{"compound": "CsVOF3", "space_group": "Pbam, #55", "method": "DFT-HSE06", "computed energy gap [eV]": 4.34}